First-principles data

- α-FeF3: Boltzmann equation in r2SCAN+rVV10 (remark: without scattering by spins) ratio of the best direction's lattice thermal conductivity to the worst's at 300 K by the Boltzmann equation in r2SCAN 1.56, lattice thermal conductivity in its worst direction at 300 K by the Boltzmann equation in r2SCAN 6.48 W/(m K), mean lattice thermal conductivity at 300 K by the Boltzmann equation in r2SCAN 7.70 W/(m K), mean lattice thermal conductivity in r2SCAN with dispersion forces at 300 K in grains of 20 nm 4.26 W/(m K)
- In2CuAsS2 (I-4m2): Boltzmann equation in r2SCAN+rVV10 (remark: without scattering by electrons) ratio of the best direction's lattice thermal conductivity to the worst's at 300 K by the Boltzmann equation in r2SCAN 1.59, lattice thermal conductivity in its worst direction at 300 K by the Boltzmann equation in r2SCAN 4.61 W/(m K), mean lattice thermal conductivity at 300 K by the Boltzmann equation in r2SCAN 6.43 W/(m K)
- Ba3Ta2O7 (I4/mmm): Boltzmann equation in r2SCAN (remark: without scattering by electrons; metallic, and in good metals electrons carry most of the heat; the lattice part leaves out scattering by electrons, so may be too high) ratio of the best direction's lattice thermal conductivity to the worst's at 300 K by the Boltzmann equation in r2SCAN 2.45, lattice thermal conductivity in its worst direction at 300 K by the Boltzmann equation in r2SCAN 3.79 W/(m K), mean lattice thermal conductivity in r2SCAN at 300 K 7.46 W/(m K)
- SnIn2ZnSb4 (I-42m): Boltzmann equation in r2SCAN+rVV10 ratio of the best direction's lattice thermal conductivity to the worst's at 300 K by the Boltzmann equation in r2SCAN 1.05, lattice thermal conductivity in its worst direction at 300 K by the Boltzmann equation in r2SCAN 10.70 W/(m K), mean width of the phonons, as a share of their frequency, in r2SCAN with dispersion forces at 300 K 0.9 %, mean lattice thermal conductivity at 300 K by the Boltzmann equation in r2SCAN 11.03 W/(m K)